When Ti2MoGe2 (space group P4/mbm) is calculated with PBEsol, the pressure coefficient of the highest zone-center phonon frequency is 3.59 cm⁻¹ per GPa, the Grüneisen constant of the highest-wavenumber vibration at the Brillouin zone centre is 1.78, the pressure coefficient of the highest-frequency Raman mode is 3.59 cm⁻¹ per GPa, the minimum Grüneisen parameter of zone-center modes above 50 cm⁻¹ is 1.13, the bulk modulus under hydrostatic pressure is 169 GPa and the frequency of the highest optical mode at q = 0 neglecting LO–TO splitting is 342 cm-1.
We ran r2SCAN on Y6Pd2In (space group Immm) and found that its reflectivity (450 nm) is 48 %, its reflectivity (550 nm) is 54 %, its reflectivity (633 nm) is 56 % and its reflectivity (650 nm) is 56 %.